Calculated properties

Cu2Al2TeSe3 [C2], N on Te's site by HSE06 => (0/-) charge transition level above the VBM 0.08 eV, (0/-) charge transition level below the CBM 2.01 eV
CaYAgAl [F-43m] by r2SCAN => N(E) within ~0.4 eV of E$_F$ 0.518 states/eV per atom
As4 Cd1 Ga2 Sn1 [I$\bar{4}$2m], electron carriers by HSE06+SOC => thermopower at 600 K for a doping level of 1e+18 cm⁻³ -207 μV/K, thermopower at 600 K for a doping level of 1e+19 cm⁻³ -78 μV/K
a-As–Te–Se (11 at.% As, 28 at.% Te and 61 at.% Se) by r²SCAN+rVV10 (remark: a learned potential made the glass) => ε$_{static}$ 22.6
B3 W1 Y1 [P2$_1$/m] by r2SCAN => σ$_{abs}$/V for a small spherical nanoparticle in water at λ = 400–700 nm 15 μm²/μm³, σ$_{abs}$/V for a small spherical nanoparticle in water at λ = 700–1350 nm 5.7 μm²/μm³
Ca1 F12 Mn3 Rb4 [Im$\bar{3}$m] by r²SCAN+U => number of electrons in occupied 4p states per Rb atom 6.0, centre of gravity of the occupied Rb 4p states with respect to the top of the valence band -9.72 eV, number of electrons in occupied 3d states per Mn atom 5.1, centre of gravity of the occupied Mn 3d states with respect to the top of the valence band -1.70 eV, number of electrons in occupied 2p states per F atom 5.8, centre of gravity of the occupied F 2p states with respect to the top of the valence band -4.00 eV
S3 Sn1 Sr1 [Pnma], interstitial tin by HSE06 (remark: further charges may be stable) => (4+/2+) charge transition level above the VBM 0.43 eV, (4+/2+) charge transition level below the CBM 1.18 eV
Li$_2$C$_6$H$_4$O$_8$S$_2$·2H$_2$O [P$\bar{1}$] by r²SCAN+rVV10 => magnitude of e²qQ/h at the S site 2.64 MHz, maximum sulfur nuclear quadrupole resonance (NQR) frequency 1.43 MHz
Zn$_{0.25}$Be$_{0.75}$SiN$_2$ [Pna2$_1$], random solid solution by r2SCAN => formation energy -1.26 eV atom⁻¹
Ba13GeO14 [P21/m], gap: HSE06, wavelength: 589, thickness: 500 by r²SCAN with independent particles and HSE06's gap, at long wavelengths => independent-particle refractive index in the long-wavelength limit 1.98, Δn(ω→0) in the IPA 0.133
Au3 Bi4 Y3 [I$\bar{4}$3d], iron dopant on an yttrium site, in the growth limit that most favours this defect by r²SCAN+rVV10 with HSE06 band edges => energy of defect formation with the Fermi level at the gap centre 2.43 eV
LuBi2O4I [P4/mmm], electrons by HSE06+SOC => thermopower at 600 K for a doping level of 1e+18 cm⁻³ -420 μV/K, thermopower at 600 K for a doping level of 1e+19 cm⁻³ -228 μV/K, thermopower at 600 K for a doping level of 1e+20 cm⁻³ -79 μV/K